Computed values

tetragonal magnesium cadmium sulfide (Mg4CdS5) (space group I-4m2, No. 119) was studied in HSE06, where its magnetic moment equals 0.00 μB/formula unit.
Within r²SCAN, CaRh2Sb (space group Fm-3m) is found to have a magnetic moment of 0.93 μB/formula unit.
pyrite-type platinum dioxide was studied in r²SCAN, where its magnetic moment equals 0.00 μB/formula unit.
Within r²SCAN, tetragonal BaLaIn intermetallic (space group P4/nmm, No. 129) is found to have a magnetic moment of 0.00 μB/formula unit.
trigonal vanadium titanium platinum sulfide (VTi2Pt2S10) (space group P-3m1, No. 164) was studied in HSE06+D3(BJ) (remark: another spin order may be lower), where its magnetic moment equals 1.00 μB/formula unit.
Within r²SCAN, ErRu2IrB2 (space group Cmmm) (remark: 4f moments left out) is found to have a magnetic moment of 0.00 μB/formula unit.
Within r²SCAN+rVV10, tetragonal NiCu2Zn5 intermetallic (space group I4/mmm, No. 139) is found to have a magnetic moment of 0.00 μB/formula unit.
Within r²SCAN, triclinic lithium lanthanum tungsten oxide (Li3La3W2O12) (space group P1, No. 1) is found to have a magnetic moment of 0.00 μB/formula unit.
tetragonal LiAg intermetallic (space group I41/amd, No. 141) was studied in optB86b-vdW, where its magnetic moment equals 0.00 μB/formula unit.
tetragonal V3Au intermetallic (space group P4/nmm, No. 129) was studied in r²SCAN, where its magnetic moment equals 0.00 μB/formula unit.
Within r²SCAN+rVV10, orthorhombic tantalum sulfide (TaS5) (space group Cmcm, No. 63) is found to have a magnetic moment of 0.00 μB/formula unit.
monoclinic tin oxide (Sn3O5) (space group C2/c, No. 15) was studied in r²SCAN+rVV10, where its magnetic moment equals 0.00 μB/formula unit.
Within r²SCAN, monoclinic TiNi2Pt8 intermetallic (space group C2/m, No. 12) is found to have a magnetic moment of 2.80 μB/formula unit.
monoclinic IrOsSbTeS2 (space group P21, No. 4) was studied in r²SCAN+rVV10, where its magnetic moment equals 0.00 μB/formula unit.
Within PBE, orthorhombic cadmium iron oxide (CdFeO2) (space group Pmmm, No. 47) is found to have a magnetic moment of 0.00 μB/formula unit.
Within r²SCAN, Ba3Cu3AuSi2 (space group P-62m) is found to have a magnetic moment of 0.00 μB/formula unit.
rhombohedral Rh2IrPt intermetallic (space group R3m, No. 160) was studied in r²SCAN, where its magnetic moment equals 0.00 μB/formula unit.
Within HSE06, skutterudite CeRu4P12 (remark: in its own antiferromagnetic order) is found to have a magnetic moment of 0.00 μB/formula unit.
Within PBE, MgZn2-type YRu2 is found to have a magnetic moment of 0.00 μB/formula unit.
orthorhombic Pb7GeO16 (space group Immm, No. 71) was studied in r²SCAN, where its magnetic moment equals 0.00 μB/formula unit.
olivine-type magnesium thioaluminate was studied in r²SCAN+rVV10, where its magnetic moment equals 0.00 μB/formula unit.
tetragonal zirconium tantalum carbide (ZrTaC2) (space group P4/mmm, No. 123) was studied in r²SCAN, where its magnetic moment equals 0.00 μB/formula unit.
orthorhombic rubidium europium bromide (Rb2EuBr4) (space group Pbam, No. 55) was studied in r²SCAN+rVV10, where its magnetic moment equals 7.0 μB/formula unit.
orthorhombic cadmium manganese telluride (Cd3MnTe4) (space group Pmm2, No. 25) was studied in r²SCAN, where its magnetic moment equals 0.00 μB/formula unit.
Within r²SCAN, trigonal calcium cadmium fluoride (CaCdF4) (space group P-3m1, No. 164) is found to have a magnetic moment of 0.00 μB/formula unit.
tetragonal CoPtPdNi intermetallic (space group I-4m2, No. 119) was studied in BLYP, where its magnetic moment equals 3.14 μB/formula unit.
tetragonal nickel zinc antimonide (Ni9ZnSb2) (space group P4/mmm, No. 123) was studied in PBEsol, where its magnetic moment equals 0.39 μB/formula unit.
Within r²SCAN, hexagonal strontium rhodium nitride (Sr3RhN3) (space group P63/m, No. 176) is found to have a magnetic moment of 0.86 μB/formula unit.
Within PBE+U, monoclinic sodium lithium nickel fluoride (NaLi2NiF6) (space group P21/c, No. 14) (remark: another spin order may be lower) is found to have a magnetic moment of 3.0 μB/formula unit.
Within r²SCAN, monoclinic cesium sodium holmium sulfide (Cs2NaHoS3) (space group C2/m, No. 12) (remark: 4f moments left out) is found to have a magnetic moment of 0.00 μB/formula unit.
cubic SBr4 (sulfur tetrabromide) (space group P-43m, No. 215) was studied in r²SCAN+D4, where its magnetic moment equals 0.00 μB/formula unit.
Within r²SCAN+rVV10, NdSbTe (space group P4/nmm) (remark: 4f moments left out) is found to have a magnetic moment of 0.00 μB/formula unit.